Computed values

C6H12N2Te4Sn [C2/c, No. 15]; rVV10; lowest optical phonon at the zone centre (negative if imaginary): 13.08 cm⁻¹
Au2SbSe3 [C2/c, No. 15]; r2SCAN+rVV10; net magnetic moment: 0.00 μB per atom
Nb6W5Mn [Immm, No. 71]; r²SCAN; formation energy: 0.00 eV per atom
BaTa3W3N9 [P31m, No. 157]; r²SCAN; density: 10.43 g/cm³; energy above competing phases: 129 meV/atom; cohesive energy: 6.67 eV/atom; states at Fermi level: 0.28 per eV per atom